DFT results

| compound | space group | method | result |
|---|---|---|---|
| orthorhombic AlVO4 | Cmcm, no. 63 | r2SCAN meta-GGA | conventional cell volume (Z = 4) 258.2 Å³ |
| Ga15WSe40 | P1 | r²SCAN+rVV10 | cell volume V 1436 Å³; number of atoms in the cell 56 |
| Cs3KLi2(PO4)2 | P21/m | r2SCAN meta-GGA | unit-cell volume 544.3 Å³; number of formula units Z 2 |
| tetragonal Tl2BaPaF8 | I-4m2, no. 119 | r2SCAN meta-GGA | cell volume 458.9 Å³; number of atoms in the cell 24; volume per atom 19.12 Å³ |